formula  space group  case  theory  remark  result
BaAl2Te4  P4/nbm  Ba vacancy  r2SCAN+rVV10 with HSE06 band edges  -  number of unpaired electrons (q = 0) 0.00; number of unpaired electrons (q = -1) 1; number of unpaired electrons (q = -2) 0.00
Ba2OSe  #31  missing O atom  r2SCAN+rVV10 with HSE06 band edges  further charges may be stable  number of unpaired electrons (q = +2) 0.00; number of unpaired electrons (q = +1) 1; number of unpaired electrons (q = 0) 0.00
indium vanadate  #63  Sn-on-In substitution  r2SCAN with HSE06 band edges  -  number of unpaired electrons (q = +1) 0.00; number of unpaired electrons (q = 0) 1; number of unpaired electrons (q = -1) 0.00
barium lanthanum tantalum oxide (Ba2LaTaO6)  #14  Zr-on-La substitution  r2SCAN with HSE06 band edges  further charges may be stable  number of unpaired electrons (q = +1) 0.00; number of unpaired electrons (q = 0) 1
BaMo4O8(PO4)2  #121  Y-on-Ba substitution  r2SCAN with HSE06 band edges  further charges may be stable  number of unpaired electrons (q = +1) 0.00; number of unpaired electrons (q = 0) 1
CuAu-I GaAlAs2  -  missing Ga atom  r2SCAN with HSE06 band edges  further charges may be stable  number of unpaired electrons (q = +1) 0.00; number of unpaired electrons (q = -1) 2; number of unpaired electrons (q = -2) 1; number of unpaired electrons (q = -3) 0.00
bismuth tungstate  #29  missing Bi atom, Wyckoff position 4a (0.02, 0.08, 0)  r2SCAN with HSE06 band edges  -  number of unpaired electrons (q = +2) 1; number of unpaired electrons (q = +1) 2; number of unpaired electrons (q = -3) 0.00
calcium lanthanum niobium oxide (Ca2LaNbO6)  #146  Zr-on-La substitution  r2SCAN with HSE06 band edges  further charges may be stable  number of unpaired electrons (q = +1) 0.00; number of unpaired electrons (q = 0) 1
Li4SeO5  #15  H at an interstitial site  r2SCAN with HSE06 band edges  -  number of unpaired electrons (q = +1) 0.00; number of unpaired electrons (q = 0) 1; number of unpaired electrons (q = -1) 0.00
RbCu2VS4  Ama2  Mn on Cu's site, site 4b at 0.25 0.4 0.25  r2SCAN with HSE06 band edges  -  number of unpaired electrons (q = +1) 5; number of unpaired electrons (q = 0) 4; number of unpaired electrons (q = -1) 3
Lu(SeO3)F  P21/m  F on O's site, site 2e at 0.08 0.25 0.47  r2SCAN with HSE06 band edges  -  number of unpaired electrons (q = +1) 0.00; number of unpaired electrons (q = 0) 1; number of unpaired electrons (q = -1) 0.00
Sr3B6O11F2  #4  interstitial F  r2SCAN with HSE06 band edges  -  number of unpaired electrons (q = +1) 0.00; number of unpaired electrons (q = 0) 1; number of unpaired electrons (q = -1) 0.00
silver beryllium tin selenide (Ag2BeSnSe4)  #121  Sb-on-Sn substitution  r2SCAN+rVV10 with HSE06 band edges  further charges may be stable  number of unpaired electrons (q = 0) 1; number of unpaired electrons (q = -1) 0.00
C8H4F3N  P21/c  N vacancy  r2SCAN+rVV10 with HSE06 band edges  -  number of unpaired electrons (q = +1) 0.00; number of unpaired electrons (q = 0) 1; number of unpaired electrons (q = -1) 0.00
zircon (ZrSiO4)  -  Co-on-Zr substitution  r2SCAN with HSE06 band edges  further charges may be stable  number of unpaired electrons (q = +2) 1; number of unpaired electrons (q = 0) 5; number of unpaired electrons (q = -1) 4; number of unpaired electrons (q = -2) 3; number of unpaired electrons (q = -3) 2
Ba2LaSbO6  #148  missing Sb atom  r2SCAN with HSE06 band edges  further charges may be stable  number of unpaired electrons (q = +3) 2; number of unpaired electrons (q = +2) 1; number of unpaired electrons (q = +1) 0.00; number of unpaired electrons (q = -1) 0.00; number of unpaired electrons (q = -3) 0.00; number of unpaired electrons (q = -5) 0.00
Mg2PN3  Cmc21  C on N's site, site 4a at 0 0.39 0.12  r2SCAN with HSE06 band edges  -  number of unpaired electrons (q = +1) 0.00; number of unpaired electrons (q = 0) 1; number of unpaired electrons (q = -1) 0.00
Zn4B6O13  I-43m  Be on B's site  r2SCAN with HSE06 band edges  further charges may be stable  number of unpaired electrons (q = 0) 1; number of unpaired electrons (q = -1) 0.00
indium aluminum antimonide (InAlSb2)  #160  Eu-on-In substitution  r2SCAN+rVV10 with HSE06 band edges  further charges may be stable  number of unpaired electrons (q = 0) 6; number of unpaired electrons (q = -1) 7
zinc-blende cadmium telluride  #216  Fe-on-Cd substitution  r2SCAN+rVV10 with HSE06 band edges  -  number of unpaired electrons (q = +1) 5; number of unpaired electrons (q = 0) 4
cesium scandium molybdate  #164  F-on-O substitution, 2d site at (1/3, 2/3, 0.06)  r2SCAN with HSE06 band edges  further charges may be stable  number of unpaired electrons (q = +1) 0.00; number of unpaired electrons (q = 0) 1
K2Zn(H2P2O7)2·2H2O  #2  Li-on-Zn substitution  r2SCAN with HSE06 band edges  -  number of unpaired electrons (q = +1) 0.00; number of unpaired electrons (q = 0) 1; number of unpaired electrons (q = -1) 0.00
KSi2P3  #15  Al-on-Si substitution, Wyckoff position 8f (0.25, 0.19, 0.75)  r2SCAN with HSE06 band edges  -  number of unpaired electrons (q = 0) 1; number of unpaired electrons (q = -1) 0.00
C21H14BrClN2  #2  S-on-Cl substitution  r2SCAN+rVV10 with HSE06 band edges  Its formation energy is below zero at every Fermi level, so either the crystal takes up this defect in bulk, or a competing phase that would limit it isn't listed  number of unpaired electrons (q = 0) 1; number of unpaired electrons (q = -1) 0.00